SmPS [No. 62] / r2SCAN meta-GGA / RMS atomic displacement (S, a axis, 298 K) 0.075 Å / rms displacement of S along the b axis at 298 K 0.073 Å / root-mean-square displacement of sulfur along the c axis at 298 K 0.082 Å
ErPtAs [P63/mmc] / r2SCAN meta-GGA / imaginary part of the interband dielectric function at 0.5 eV 9.9 / imaginary part of the interband dielectric function at 0.75 eV 36 / imaginary part of the interband dielectric function at 1 eV 25 / imaginary part of the interband dielectric function at 1.25 eV 18 / imaginary part of the interband dielectric function at 1.5 eV 19 / imaginary part of the interband dielectric function at 2 eV 14
TcSe3O4 [Pm] / r²SCAN with spin–orbit coupling / hole-band spin splitting 0.00 meV / CB spin splitting 1 meV
Pd₂Pt₇ [No. 162] / r2SCAN meta-GGA / G 59.1 GPa / elastic modulus (E) 164 GPa / Poisson's ratio 0.39 / mass density 19.2 g cm⁻³ / bulk modulus 245 GPa / elastic anisotropy index Aᵁ 0.40